First-principles data

Q: What does r2SCAN+rVV10 give for a film of hexagonal MoN(10$\bar{1}$0) on monoclinic Ba$_2$ZnO$_3$(001) (remark: this method failed a lab check: work of separation)?
A: The work of separation is 1.64 J/m².

Task: estimate the r2SCAN result for ZnPt$_5$Pd$_4$ (P4/mmm).
Answer: interband ε2 (0.5 eV) 115, interband ε2 (0.75 eV) 64, interband ε2 (1 eV) 47, interband ε2 (1.25 eV) 36, interband ε2 (1.5 eV) 29 and interband ε2 (2 eV) 20

Task: estimate the r2SCAN result for Ba3Lu2Se6 (I4/mmm).
Answer: density 5.630 g/cm³, mean distance to the nearest neighbour 2.815 Å, lattice constant a 5.294 Å, lattice constant c 26.01 Å and mean distance from the Se site to its first shell of neighbours 2.686 Å

Q: What does r2SCAN give for Cr$_5$B$_4$ (P6/mmm)?
A: The net moment is 0.2 μB per atom.

Task: estimate the r2SCAN result for Nb$_{13}$KO$_{33}$ (C2/m).
Answer: mean electron mass 0.91 electron masses

Q: What does PBEsol+DMFT give for Ni$_2$ZrGe (P6$_3$/mmc)?
A: The largest lasting moment of a d shell in the paramagnet is 0.080 μB, the largest instantaneous moment of a d shell is 1.015 μB and the mass enhancement of the quasiparticles is 1.213.

Task: estimate the r2SCAN result for Cu$_8$Cd (I4/mmm).
Answer: bulk modulus 144 GPa

Q: What does r2SCAN give for InPd$_2$ (C2/m)?
A: The unscreened plasma energy of free electrons is 5.89 eV, the least unscreened plasma energy over polarisations is 4.29 eV, the plasmonic quality −ε1/ε2 at 633 nm is 0.51, the sunlight absorbed by an opaque piece is 35 %, the daylight through a 10 nm film is 29 % and the width of hyperbolic range is 0.00 eV.

Q: What does r2SCAN+rVV10 give for C$_{16}$H$_4$F$_{10}$N$_4$ (P$\bar{1}$)?
A: The elastic constant (C45) is 1.8 GPa, the elastic constant (C46) is 0.3 GPa and the elastic constant (C56) is 2.7 GPa.

Task: estimate the r2SCAN result for BiSc$_2$Se (R$\bar{3}$m).
Answer: states at the Fermi level 0.52 per eV per atom

Q: What does PBEsol+DMFT give for Cr$_6$V$_7$ (R$\bar{3}$m)?
A: The largest lasting moment of a d shell in the paramagnet is 0.272 μB, the largest instantaneous moment of a d shell is 1.955 μB and the mass enhancement of the quasiparticles is 1.292.

Task: estimate the r2SCAN result for La2IrCu (P21/m).
Answer: bulk modulus 69 GPa

Q: What does r2SCAN+rVV10 give for LaBO3 (C2/c)?
A: The density is 5.25 g/cm³, the energy above competing phases is 36 meV/atom and the cohesive energy is 7.14 eV/atom.
Experiment gives LaBO3 (high-temperature monoclinic, P21/m) a density of 5.12 g/cm³ (X-ray density).

Q: What does r2SCAN give for AlIrBa (Pnma)?
A: The field gradient Vzz (Ba) is 3.46 ×10²¹ V/m², the quadrupole coupling size (Ba) is 19.8 MHz, the highest NQR line (Ba) is 9.90 MHz, the field gradient Vzz (Al) is 3.41 ×10²¹ V/m² and the field gradient's asymmetry (Al) is 0.11.

Task: estimate the r2SCAN+U result for CePbLiBr$_6$ (P$\bar{3}$1c).
Answer: energy above hull 32 meV/atom and density 4.63 g/cm³

Task: estimate the r2SCAN result for BaNiSn3 (Pmn21).
Answer: interband ε2 (0.5 eV) 70, interband ε2 (0.75 eV) 53, interband ε2 (1 eV) 46, interband ε2 (1.25 eV) 42, interband ε2 (1.5 eV) 34 and interband ε2 (2 eV) 20

Task: estimate the r2SCAN+U+rVV10 result for NiK$_2$Cl$_5$ (I4mm).
Answer: mean electron mass 2.70 electron masses

Task: estimate the PBEsol result for Rh$_4$Sb$_4$SeS$_3$ (R3).
Answer: hole mass (harmonic mean over directions) 0.381 m_e

Q: What does PET-OMat-S (machine-learned potential) give for orthorhombic palladium monosilicide?
A: The lowest optical phonon at the zone centre (negative if imaginary) is 81.72 cm⁻¹.

Q: What does r2SCAN give for Ni$_3$FeGe (C2/c)?
A: The net moment is 0.9 μB per atom.

Task: estimate the r2SCAN result for AlCuV$_2$ (I4/mmm).
Answer: volume 13 Å³ per atom

Task: estimate the HSE12s+SOC result for δ-molybdenum mononitride (P6$_3$mc).
Answer: density of states within about 0.4 eV of the Fermi level 0.269 states/eV per atom

Q: What does r2SCAN give for Sc$_4$S (R$\bar{3}$m)?
A: The volume is 23 Å³ per atom.

Q: What does r2SCAN give for KCeNiS3 (Cmcm)?
A: The net moment is 0.2 μB per atom.

Q: What does HSE06 give for a La–Nb defect pair (La$_\text{Hf}$–Nb$_\text{Hf}$) in monoclinic hafnium oxide (P2$_1$/c) (remark: shallow levels aren't counted)?
A: The highest stable charge is 2 e and the lowest stable charge is -2 e.

Task: estimate the r2SCAN result for CaPd6Ga4 (P-6m2).
Answer: plasma frequency 3.99 eV, rms Fermi velocity 5.83 ×10⁵ m/s, resistivity times mean free path 19.3 ×10⁻¹⁶ Ω m², lowest plasma frequency 3.84 eV, highest plasma frequency 4.06 eV and resistivity times mean free path along best axis 19.2 ×10⁻¹⁶ Ω m²

Q: What does r2SCAN+SOC give for electrons in BaPd2S4 (P21/m) (remark: The undoped crystal's own electrons and holes change the coefficient by 10 μV/K or more up to 10¹⁸ per cm³ at 900 K, and the second set's often at heavier doping and lower temperature too. Those values hang on the gap, and on giving electrons and holes the same relaxation time. r2SCAN usually makes a gap too narrow. HSE06 gives these bands a gap of 1.78 eV)?
A: The highest power factor over relaxation time (300 K) is 4.6 ×10¹⁰ W/(m K² s), the highest power factor over relaxation time (600 K) is 12 ×10¹⁰ W/(m K² s) and the highest power factor over relaxation time (900 K) is 19 ×10¹⁰ W/(m K² s).

Q: What does r2SCAN give for the (20$\bar{1}$) surface of Y$_2$La$_4$O$_9$ (C2/m)?
A: The surface energy is 0.8 J/m².

Task: estimate the HSE06 result for Pt at the Ir position in Ga$_2$Ir$_2$LaSr (P$\bar{3}$m1) (1 in 8).
Answer: density of states within about 0.4 eV of the Fermi level 0.487 states/eV per atom

Task: estimate the HSE06+SOC result for hole transport in BaTa$_2$O$_{11}$As$_2$ (R$\bar{3}$m).
Answer: Seebeck coefficient at 300 K (doping 1e+18 per cm³) 742 μV/K, Seebeck coefficient at 300 K (doping 1e+19 per cm³) 543 μV/K, Seebeck coefficient at 300 K (doping 1e+20 per cm³) 345 μV/K and Seebeck coefficient at 300 K (doping 1e+21 per cm³) 149 μV/K

Q: What does r2SCAN give for CaMg3 (Fm-3m)?
A: The nearest neighbours (Ca–Mg) is 3.23 Å and the nearest neighbours (Mg–Mg) is 3.23 Å.

Task: estimate the r2SCAN+rVV10 result for MgLa$_3$N (Pmmm).
Answer: energy of formation -0.7 eV per atom